MoBr2Cl (Cmc21)
functional: r²SCAN+rVV10
magnetic moment: 0.00 μB per formula unit

In2TeS5 (P1)
functional: DFT (r2SCAN)
magnetic moment: 0.00 μB per formula unit

K2AgVCl6 (P-3m1)
functional: DFT (r2SCAN)
remark: another spin order may be lower
net magnetic moment: 2.0 μB/formula unit

Cd2MnZnSe4 (Cm)
functional: DFT-PBE
remark: another spin order may be lower
net moment per formula unit: 5.00 μB

Ca3Be2Si3 (Cmcm)
functional: DFT-PBEsol
net magnetic moment: 0.00 μB/formula unit

HfMoO4 (P4/mmm)
functional: DFT (r2SCAN)
remark: not the ground state
magnetic moment per formula unit: 2.00 μB

Cs2LaAuCl6 (Fm-3m)
functional: r²SCAN+rVV10
total magnetic moment: 0.00 μB per formula unit

BaGa3Te4 (R-3m)
functional: r²SCAN+rVV10
total magnetic moment: 0.00 μB per formula unit